- YBiO$_4$ (space group C2/c): HSE06 hybrid DFT conventional cell volume (24 atoms) 313.6 Å³
- Al$_3$NP$_2$ (space group P3m1): WC unit cell volume 101.3 Å³, number of formula units Z 1
- AuGaTe2 (space group I-42d): r²SCAN+rVV10 unit cell volume 475.5 Å³, number of formula units Z 4, volume per atom 29.72 Å³
- CuBe$_2$AlTe$_4$ (space group I$\bar{4}$2m): r²SCAN+rVV10 unit-cell volume 395.2 Å³, number of formula units Z 2
- Mg$_2$PtPd (space group P4/mmm): PET-OMat-S (machine-learned potential) conventional cell volume (Z = 1) 63.95 Å³, volume per atom 15.99 Å³
- ZrTiN2 (space group P4/mmm): DFT (PBE) conventional cell volume 44.02 Å³, number of atoms in the cell 4
- Be$_2$Hf (space group P6/mmm): r2SCAN meta-GGA cell volume 39.10 Å³, number of atoms in the cell 3, volume per atom 13.03 Å³
- strontium chromite (space group P4/mbm): r²SCAN+U volume of the unit cell 111.7 Å³, number of formula units Z 2
- magnesium sulfide (space group F$\bar{4}$3m): r²SCAN-L cell volume 178.0 Å³, number of formula units Z 4
- hexagonal sodium phosphide: TPSSh cell volume 188.4 Å³, number of formula units Z 2
- copper germanide (space group Pm$\bar{3}$m): MS1 conventional cell volume 48.87 Å³, number of atoms in the cell 4, volume per atom 12.22 Å³
- B1 lithium hydride: PBE+D4 volume of the conventional unit cell 63.54 Å³, number of formula units Z 4